Calculations on AuPdGe2 (No. 31) with PET-OMAD-S (machine-learned potential) yield a unit cell volume (Z = 2) of 135.7 Å³ and a volume per atom of 16.96 Å³.

Calculations on BaCaSi4 (P2/m) with PET-OMAD-S (machine-learned potential) yield a conventional cell volume of 136.7 Å³ and a number of atoms in the cell of 6.

With PBEsol, we obtain for LiNbO3-type MgTiO3 (R3c) a unit cell volume (hexagonal axes, Z = 6) of 305.8 Å³.

Calculations on SrAu2Ge2 (P4/nmm) with r2SCAN yield a volume of the conventional unit cell of 215.1 Å³, a number of formula units Z of 2 and a volume per atom of 21.51 Å³.